Computed values

| formula | symmetry | method | result |
|---|---|---|---|
| Pb2ZnMnO6 | R3, No. 146 | HSE06 | volume of the conventional unit cell (hexagonal axes, 30 atoms) 376.5 Å³; volume per atom 12.55 Å³ |
| Au2Ni4In2BC | I4/mmm, No. 139 | SevenNet-l3i5 (machine-learned potential) | volume of the conventional unit cell (20 atoms) 279.4 Å³ |
| NbSe4 | P4/mcc, No. 124 | MACE-MPA-0 (machine-learned potential) | volume of the conventional unit cell (Z = 2) 230.9 Å³ |
| RbRhS2 | R-3m, No. 166 | PET-MAD-S 1.6 (machine-learned potential) | volume of the conventional unit cell (hexagonal axes) 252.5 Å³; number of formula units Z 3 |
| Rh2AgSn | Fm-3m, No. 225 | PET-MAD-S 1.6 (machine-learned potential) | volume of the conventional unit cell (16 atoms) 256.4 Å³ |
| RbNa2Au3BiSb | R3m | HSE06 | volume of the conventional unit cell (hexagonal axes, Z = 3) 678.8 Å³; volume per atom 28.29 Å³ |
| InGaAsSb | P4/mmm, No. 123 | r2SCAN+rVV10 | volume of the conventional unit cell 93.50 Å³; number of atoms in the cell 4; volume per atom 23.37 Å³ |
| Nb2OSe3 | P3m1 | rVV10 | volume of the conventional unit cell 119.3 Å³; number of formula units Z 1; volume per atom 19.88 Å³ |
| MnFeCo2As2 | Pmc2_1, No. 26 | PBEsol | volume of the conventional unit cell (12 atoms) 145.2 Å³ |
| InTi4N3 | P6_3/mmc, No. 194 | r²SCAN | volume of the conventional unit cell 189.0 Å³; number of formula units Z 2 |
| BaMgS2 | Cmcm, No. 63 | r²SCAN | volume of the conventional unit cell (Z = 4) 420.8 Å³ |
| LaRuSi2 | Cmcm, No. 63 | r²SCAN | volume of the conventional unit cell (Z = 4) 310.8 Å³ |
| Cu4TiS4 | I-42m | HSE06 | volume of the conventional unit cell (Z = 2) 318.8 Å³ |
| Dy2Pt4Ga3 | R-3m, No. 166 | r²SCAN | volume of the conventional unit cell (hexagonal axes) 522.5 Å³; number of formula units Z 3; volume per atom 19.35 Å³ |
| TlGaO2Cl2 | C2/c | rVV10 | volume of the conventional unit cell 460.4 Å³; number of formula units Z 4 |
| Ag2In2GeS6 | Cc, No. 9 | r²SCAN | volume of the conventional unit cell (Z = 4) 1039 Å³; volume per atom 23.61 Å³ |
| CaMnO3 | Pm-3m | r²SCAN | volume of the conventional unit cell 51.79 Å³; number of formula units Z 1; volume per atom 10.36 Å³ |
| Mn2TiGe | Fm-3m, No. 225 | r²SCAN | volume of the conventional unit cell 224.2 Å³; number of formula units Z 4 |
| SrB2S4 | R-3 | PET-MAD-S 1.6 (machine-learned potential) | volume of the conventional unit cell (hexagonal axes, 63 atoms) 1434 Å³ |
| NaNH2 | C2/c, No. 15 | r2SCAN+D3 | volume of the conventional unit cell 155.4 Å³; number of atoms in the cell 16; volume per atom 9.710 Å³ |
| RuPt | R-3m | PET-OMat-S (machine-learned potential) | volume of the conventional unit cell (hexagonal axes, Z = 6) 176.4 Å³ |
| MnCoNi2 | Pmmm | PBE | volume of the conventional unit cell (Z = 1) 45.84 Å³; volume per atom 11.46 Å³ |
| Cu4TiGeSe6 | Cm, No. 8 | r²SCAN | volume of the conventional unit cell (Z = 2) 518.5 Å³; volume per atom 21.60 Å³ |
| MoRh2Al5 | Cm | HSE06 | volume of the conventional unit cell (16 atoms) 230.7 Å³ |
| WCuSe2 | P6_3mc, No. 186 | PBEsol | volume of the conventional unit cell (Z = 2) 139.0 Å³ |
| InGaAlSb3 | Imm2, No. 44 | LDA | volume of the conventional unit cell (12 atoms) 358.6 Å³ |
| NaAg4I5 | I4/mmm, No. 139 | GFN1-xTB (tight binding) | volume of the conventional unit cell 583.4 Å³; number of formula units Z 2 |
| Hf6PtSn | R-3, No. 148 | PBEsol | volume of the conventional unit cell (hexagonal axes) 475.9 Å³; number of atoms in the cell 24 |
| L12 Ni3Ge | - | PET-OMat-S (machine-learned potential) | volume of the conventional unit cell 45.43 Å³; number of formula units Z 1 |
| NaNSiO | R3m, No. 160 | r²SCAN | volume of the conventional unit cell (hexagonal axes) 196.1 Å³; number of formula units Z 3 |
| C14H10B2Cl4O4 | P-1, No. 2 | HSE06+D3(BJ) | volume of the conventional unit cell 410.4 Å³; number of atoms in the cell 34 |
| Ta4Pt5 | I4/mmm, No. 139 | PBEsol | volume of the conventional unit cell (18 atoms) 287.6 Å³; volume per atom 15.98 Å³ |